When Lu3ZnN [P4/mmm] is calculated with WC, the unit cell volume is 92.01 Å³ and the number of formula units Z is 1.
We ran LAK on In7Al [Fm-3m] and found that its unit cell volume is 863.6 Å³ and its number of formula units Z is 4.
We ran r2SCAN on LiMg2Ga [Fm-3m] and found that its unit cell volume (16 atoms) is 289.6 Å³.
When Mg2Zn2S3Te [Amm2] is calculated with HSE06, the unit cell volume is 377.6 Å³ and the number of formula units Z is 2.
When NaZnBN2 [I-4m2] is calculated with PBEsol, the unit cell volume (10 atoms) is 140.8 Å³.
We ran r2SCAN on Rh2Cu3 [I4/mmm] and found that its unit cell volume is 125.7 Å³ and its number of formula units Z is 2.
When HfVSi [Pnma] is calculated with r2SCAN, the unit cell volume is 189.8 Å³, the number of atoms in the cell is 12 and the volume per atom is 15.82 Å³.
We ran r²SCAN+SOC on Sr4SSe3 [Pmmm] and found that its unit cell volume (8 atoms) is 240.4 Å³.
We ran r2SCAN on Cu7S8 [R-3m] and found that its unit cell volume (hexagonal axes, Z = 3) is 761.4 Å³.
When MgZn5Se6 [Pmm2] is calculated with N12, the unit cell volume is 276.2 Å³ and the number of atoms in the cell is 12.
We ran HSE12s on SrAg2Ga2 [I4/mmm] and found that its unit cell volume is 225.5 Å³, its number of atoms in the cell is 10 and its volume per atom is 22.55 Å³.
We ran r2SCAN on CsTaW2N6 [I4_1/a] and found that its unit cell volume (Z = 16) is 3445 Å³.
When Zn3Sb2 [Pn-3m] is calculated with r2SCAN, the unit cell volume is 247.7 Å³, the number of formula units Z is 2 and the volume per atom is 24.77 Å³.
We ran PBEsol on cubic niobium mononitride and found that its unit cell volume (8 atoms) is 83.92 Å³.
When Sc2Ni2Sn [P4/mbm] is calculated with SevenNet-l3i5 (machine-learned potential), the unit cell volume is 171.2 Å³ and the number of atoms in the cell is 10.
We ran PBEsol on C15 NbCr2 [Fd-3m] and found that its unit cell volume (24 atoms) is 324.3 Å³ and its volume per atom is 13.51 Å³.
We ran r2SCAN on AlZr6N4 [Cmcm] and found that its unit cell volume is 633.6 Å³ and its number of atoms in the cell is 44.
When CoRh2Pt8 [C2/m] is calculated with r2SCAN, the unit cell volume is 324.7 Å³, the number of formula units Z is 2 and the volume per atom is 14.76 Å³.
We ran SevenNet-0 (machine-learned potential) on CdHfN2 [P3m1] and found that its unit cell volume (4 atoms) is 55.25 Å³.
When V3MoC4 [Pm-3m] is calculated with r2SCAN, the unit cell volume (Z = 1) is 74.56 Å³ and the volume per atom is 9.320 Å³.
When CsCaInBr6 [P312] is calculated with HSE06, the unit cell volume (9 atoms) is 376.0 Å³.
When NbSi15B8P8 [C2] is calculated with r²SCANh, the unit cell volume is 983.7 Å³ and the number of atoms in the cell is 64.
We ran PET-OMat-S (machine-learned potential) on Fe4CoPd3 [P4/mmm] and found that its unit cell volume (8 atoms) is 105.9 Å³ and its volume per atom is 13.23 Å³.
We ran r2SCAN on berlinite-type gallium orthophosphate and found that its unit cell volume is 231.5 Å³, its number of formula units Z is 3 and its volume per atom is 12.86 Å³.
When LiTa(BO3)2 [R-3] is calculated with r2SCAN, the unit cell volume (hexagonal axes, Z = 3) is 295.5 Å³.
When C17H13CuIN3S [P-1] is calculated with r²SCAN+rVV10, the unit cell volume (Z = 2) is 816.5 Å³.
We ran GFN1-xTB (tight binding) on Si2Ge [P4_32_12] and found that its unit cell volume (12 atoms) is 251.5 Å³.
When ScAlN2 [Cm] is calculated with PBEsol, the unit cell volume is 237.1 Å³, the number of formula units Z is 6 and the volume per atom is 9.878 Å³.
When GeSi2N4 [Pm] is calculated with LDA, the unit cell volume is 153.6 Å³ and the number of formula units Z is 2.
When CdMgSSe [P3m1] is calculated with BLYP, the unit cell volume is 111.5 Å³, the number of formula units Z is 1 and the volume per atom is 27.87 Å³.
We ran r2SCAN on La2Dy4O9 [Cm] and found that its unit cell volume (Z = 2) is 442.8 Å³.
We ran r2SCAN on BaSrHfS4 [Cmcm] and found that its unit cell volume (Z = 4) is 748.9 Å³.